{"formula": "BaReH9", "sg": "P63/mmc", "case": "(10-12) surface, ending in H over 2 H and 2 H, from the bulk band edges", "xc": "r²SCAN", "surface ionisation energy [eV]": 6.93}
{"formula": "amorphous Sb28Ge21Si6Te45", "xc": "r²SCAN+rVV10", "remark": "a learned potential made the glass", "specific heat capacity in the harmonic approximation at 100 K [J g⁻¹ K⁻¹]": 0.178, "specific heat capacity in the harmonic approximation at 150 K [J g⁻¹ K⁻¹]": 0.202, "specific heat capacity in the harmonic approximation at 200 K [J g⁻¹ K⁻¹]": 0.213, "specific heat capacity in the harmonic approximation at 250 K [J g⁻¹ K⁻¹]": 0.218, "specific heat capacity in the harmonic approximation at 300 K [J g⁻¹ K⁻¹]": 0.222, "specific heat capacity in the harmonic approximation at 400 K [J g⁻¹ K⁻¹]": 0.225}
{"formula": "tetragonal CaN2", "sg": "I4/mmm", "xc": "r²SCAN", "imaginary part of the dielectric constant due to interband transitions at 3 eV": 1.3, "imaginary part of the dielectric constant due to interband transitions at 5 eV": 1.7}
{"formula": "face-centered cubic Pt", "case": "isolated Ti impurity", "xc": "r²SCAN", "remark": "it replaces Pt", "solution energy relative to the elemental solute [eV]": -4.14, "solution enthalpy at the solid solubility limit [eV]": 0.25, "volume difference relative to the pure host [Å³ per solute atom]": -0.8, "vacancy–solute binding energy at the most strongly binding neighbor site [eV]": -0.14}